- intermetallic Ta5WMo6 [Immm, No. 71], neutral Mo monovacancy (next to 7 Ta and 1 W), calculated in a cell of 24 atoms: PBEsol electronic DOS in a window of about ±0.4 eV centered on the Fermi energy 0.727 states/eV per atom
- Si40N40O20 glass, Se replacing N: HSE06 (remark: this method missed its lab check in oxides; a learned potential made the glass; only 2 of 6 sites gave a value) trap level σ over sites (vertical transition +1 → 0, energies from Ev) 0.62 eV
- Zn3Sn3S4Se2 [C2/m, No. 12]: PBEsol Zn-site bond length averaged over the 6 nearest neighbours 2.609 Å
- intermetallic AuAg3 [P63/mmc, No. 194]: r2SCAN electrical resistivity at 300 K 3.0 μΩ·cm